According to r2SCAN, Mo migration by the interstitial mechanism in CdTe (F-43m) (zinc-blende, charge +1, unpaired electrons: 5) has an E_m (3D) of 0.23 eV. According to RPA+ on HSE06's orbitals, migration of the F vacancy in rock-salt CsF (singly positive) has an energy barrier of the shortest elementary jump (4.25 Å) of 0.53 eV. At the CCSD(T) embedded in RPA+ level, migration of the As_Si–v_Si pair in 3C-SiC (singly positive) (remark: In r2SCAN the search met a form with two or more host atoms on other elements' sites, 2.7 eV under the path's top; The program warned of excitonic_instability at the lowest form or on the highest hop, so an electronic state may not be the lowest; At the highest saddle the closed shell isn't the lowest electronic state; If the spin changes on the way, to 2 unpaired electrons, the barrier in r2SCAN could be as low as 5.59 eV; If the spin changes on the way, to 2 unpaired electrons, the barrier in HSE06 could be as low as 6.25 eV; The program warned of gap_may_close; The region's orbitals weren't clearly set apart from the rest in both structures, so the two regions may not be alike; The program warned of embedding_orbital_count_uncertain and gap_may_close; this method missed its lab check) shows an E_m (3D) of 6.73 eV. According to HSE06, diffusion of interstitial Co in tetragonal SrTiO3 (triply positive, unpaired electrons: 2) (remark: If the spin changes on the way, to 4 unpaired electrons, the barrier in HSE06 could be as low as 1.76 eV; this method missed its lab check) has an E_m (3D) of 1.92 eV. At the r2SCAN on a learned potential's paths level, diffusion of interstitial S in shandite Rh3Sn2S2 (R-3m) (path: the easiest) shows a migration energy of 0.70 eV. At the RPA+ on r2SCAN's orbitals level, diffusion of interstitial La in GaN (triply positive) (remark: In r2SCAN a form with the displaced host atom further from the guest, or the host further rearranged, lies up to 0.8 eV below the lowest compact form; this method missed its lab check) shows a (0 0 1) in-plane migration barrier of 0.88 eV. According to r2SCAN+U on a learned potential's paths, migration of the Ag vacancy in orthorhombic Ag2NiScF7 (Imm2) (ion charge: 1, path: the easiest) has a migration energy of 0.09 eV. At the HSE06 level, diffusion of interstitial Cl in zircon-type ZrSiO4 (I41/amd) (singly negative) (remark: In r2SCAN a form with the displaced host atom further from the guest, or the host further rearranged, lies up to 0.5 eV below the lowest compact form) shows a ΔE_m ([0 0 1] direction) of 0.08 eV.